Calculated properties

rhombohedral ordered SnTe0.75S0.25 in R3m; r2SCAN+rVV10; particle flatness (Wulff model) 1
Na4ZrS4 in P42/nmc, face: (0 0 1); r2SCAN+rVV10; particle flatness (Wulff model) 1